DFT results

crystal	space group	functional	remark	result
RbYS$_2$	No. 166	PET-OMAD-S (machine-learned potential)	-	cell volume (hexagonal axes) 316.6 Å³; number of formula units Z 3; volume per atom 26.38 Å³
Sn$_4$Se$_7$S	No. 1	DFT-PBEsol	-	cell volume V (12 atoms) 359.8 Å³
CoRuSi2	R3	DFT-r2SCAN	-	unit cell volume (hexagonal axes) 576.5 Å³; number of atoms in the cell 48
barium lithium hydride (LiBaH$_3$)	No. 221	DFT-PBEsol	-	unit cell volume (Z = 1) 61.58 Å³; volume per atom 12.32 Å³
Pb$_3$ZrTi$_2$O$_9$	No. 164	r2SCAN+rVV10	-	unit cell volume 193.2 Å³; number of atoms in the cell 15
Sc2TcAl	Fm-3m	r2SCAN+rVV10	-	unit cell volume 285.4 Å³; number of atoms in the cell 16
Gd$_4$GaSbS$_9$	No. 41	vdW-DF3-opt2	-	unit cell volume 2638 Å³; number of formula units Z 8; volume per atom 21.98 Å³
LaNiGe$_2$	No. 63	DFT-PBEsol	-	unit cell volume 300.5 Å³; number of atoms in the cell 16; volume per atom 18.78 Å³
Bi2Ti4O11	C2/c	DFT-r2SCAN	-	volume of the conventional unit cell (Z = 4) 836.4 Å³
FePt6Ag	I4/mmm	EAM (force field)	-	conventional cell volume 231.8 Å³; number of atoms in the cell 16
Ag2ReCl6	Fm-3m	SCAN	-	volume of the conventional unit cell (36 atoms) 827.3 Å³
FeCoNi$_2$	No. 216	DFT-r2SCAN	-	cell volume 176.2 Å³; number of formula units Z 4
CsCuPdF$_5$	No. 74	DFT-r2SCAN	-	cell volume (Z = 4) 530.2 Å³
CsHgAlF$_6$	No. 149	OFR2	-	unit-cell volume (Z = 1) 168.7 Å³
NaInZrBr$_6$	No. 146	vdW-DF-cx	-	cell volume V (hexagonal axes, Z = 3) 854.3 Å³; volume per atom 31.64 Å³
HfPtSe$_4$	No. 12	PBE+D3(BJ)	-	unit cell volume 272.7 Å³; number of formula units Z 2; volume per atom 22.72 Å³
Mg$_3$VO$_4$	No. 13	DFT-r2SCAN	-	volume of the unit cell 151.1 Å³; number of formula units Z 2
CuAl$_5$	No. 12	DFT-PBEsol	-	cell volume 182.6 Å³; number of formula units Z 2; volume per atom 15.22 Å³
Ni$_5$ZnSe	No. 123	HSEsol	-	unit cell volume (7 atoms) 81.15 Å³
LaFe	No. 166	MACE-MPA-0 (machine-learned potential)	-	conventional cell volume (hexagonal axes, Z = 6) 311.3 Å³
BaCu$_2$O$_4$	No. 69	DFT-r2SCAN	-	unit cell volume (28 atoms) 438.2 Å³
Al$_3$InSb$_4$	No. 215	DFT-PBEsol	-	volume of the conventional unit cell 244.3 Å³; number of atoms in the cell 8
hcp Dy	P63/mmc	revPBE+D3	-	unit cell volume (2 atoms) 60.18 Å³; volume per atom 30.09 Å³
gallium monophosphide (GaP)	-	DFT-PBEsol	-	unit cell volume 160.5 Å³; number of atoms in the cell 8
caesium hexafluorocobaltate(IV) (Cs$_2$CoF$_6$)	No. 225	DFT-r2SCAN	doubtful: the run may have ended in a false, metastable or unconverged electronic or spin state	unit cell volume 715.1 Å³; number of formula units Z 4
Ba$_3$WB$_2$O$_9$	No. 8	DFT-r2SCAN	-	volume of the unit cell (30 atoms) 451.5 Å³
MgCdZn$_2$Sn$_2$O$_8$	No. 12	DFT-PBEsol	-	unit-cell volume (28 atoms) 336.7 Å³; volume per atom 12.02 Å³
BaCd3O4	Cmmm	DFT-PBEsol	-	cell volume 282.8 Å³; number of formula units Z 2; volume per atom 17.67 Å³
NiSe2	Pbca	r2SCAN+rVV10	-	cell volume 204.1 Å³; number of formula units Z 4
WSTe	No. 187	PBE+D3(BJ)	-	unit-cell volume 123.2 Å³; number of formula units Z 2
W$_2$Al$_3$Ge	No. 38	PET-OMAD-S (machine-learned potential)	-	unit-cell volume 179.4 Å³; number of formula units Z 2; volume per atom 14.95 Å³
barium monoselenide (BaSe)	No. 194	DFT-HSE06	-	unit-cell volume 144.1 Å³; number of atoms in the cell 4